PBEsol+DMFT at 600 K with a fixed double counting gives 1T-VSe2 [P-3m1] (double counting: fixed, kelvin: 600) a magnetic-ion character at the poorer band edge in DMFT, set to 0 if gapless or if a wide band determines the gap of 0.00 %.
r2SCAN gives Fe2Pd8Pt [C2/m, #12] a NN Fe–Pd separation of 2.62 Å and a NN Pd–Pt separation of 2.71 Å.
r2SCAN gives Zn3FeCr8S16 [R3m, #160] a phonon free energy Fph(50 K) of 46 meV/atom, a phonon free energy Fph(100 K) of 44 meV/atom, a phonon free energy Fph(200 K) of 33 meV/atom, a phonon free energy Fph(298 K) of 12 meV/atom, a phonon free energy Fph(600 K) of -91 meV/atom and a phonon free energy Fph(1000 K) of -287 meV/atom.
HSE06 gives Nb3W2 [R-3m] a near-Fermi-level density of states (DOS, window half-width ≈ 0.2 eV) of 0.606 states/eV per atom.
r2SCAN+rVV10 gives Ca2PbSnTe4 [P4/mmm, #123] a tin electric field gradient (Vzz) of 0.94 ×10²¹ V/m² and a ηQ(Sn) of 0.00.
r2SCAN gives SiO2 [P6_322, #182] a theoretical density of 2.12 g/cc. When SiO2 (phase not stated) is measured, the density is 2.65 g/cm³ (crystalline).
r2SCAN gives ordered Ga0.75Al0.25N [Pm, #6] an elastic constant C11 of 404 GPa, an elastic constant C12 of 97.5 GPa, an elastic constant C13 of 97.4 GPa, an elastic constant C22 of 375 GPa, an elastic constant C23 of 135 GPa and an elastic constant C33 of 373 GPa.
r2SCAN predicts that neutral ruthenium on the iron site in ScRuFe2C [P4/mmm, #123] (30-atom host supercell) has a near-Fermi-level density of states (DOS, window half-width ≈ 0.4 eV) of 0.603 states/eV per atom, a spin polarisation in the vicinity of the Fermi level of -50.37 %, a net magnetic moment of the simulation cell (spin only) of 19.07 μ_B and a highest spin magnetic moment among all atomic sites of 2.193 μ_B.
PBEsol gives CrPt4 [P-1, #2] ((100) plane strained biaxially by -3.6%) a theoretical band-gap energy of 0.0 eV.
r2SCAN predicts that Pd8BiTe2 [C2/m, #12] has a formation energy per atom of -0.3 eV atom⁻¹.
r2SCAN predicts that ordered CaZn0.5Hg0.5As [Cm, #8] has a highest Gamma-point phonon wavenumber of the calculated cell of 212.5 cm⁻¹ and a mixing enthalpy with respect to C2/m CaZnAs and C2/m CaHgAs of -21.85 meV/atom.
r2SCAN gives La2Ag3AuAl4 [P-4m2, #115] an Au 5d orbital occupancy per atom of 9.6, an Au 5d-band center vs. EF (occupied states) of -5.10 eV, an Al 3p orbital occupancy per atom of 2.4 and an Al 3p-band center vs. EF (occupied states) of -2.49 eV.
r2SCAN gives LaPd [Cmcm, #63] a Fermi-surface rms of the electron group velocity of 0.57 ×10⁶ m/s, a logarithmic moment ωln of the Eliashberg function of 7.9 meV, a λ-weighted rms phonon frequency √⟨ω²⟩ of 9.3 meV, an Eliashberg function moment 2∫ω α²F(ω) dω of 40 meV², a phonon energy at which the cumulative electron-phonon coupling λ(ω) reaches half its total of 8.3 meV and a ħω_max of 17 meV.
PET-OMAD-S (machine-learned potential) gives LaYSe3 [Fdd2, #43] a mean atomic volume of 31 Å³/atom.
r2SCAN predicts that AgRuF6 [F-43m, #216] has a DOS effective mass md* of the conduction band of 8.4 mₑ, an electron effective density of states (Nc) at room temperature of 6.2e+20 cm⁻³, an energy separation to the next conduction band of the same spin of 0.02 eV, a valence-band hole effective mass of 6.6 mₑ, a hole DOS effective mass of 5.6 mₑ and an effective density of states in the valence band at room temperature of 3.3e+20 cm⁻³.
r2SCAN gives LaSc2Mg [P4mm] a NN Sc–Mg separation of 3.20 Å, a nearest-neighbour spacing d(Sc–Sc) of 3.22 Å and a nearest-neighbour spacing d(La–La) of 3.44 Å.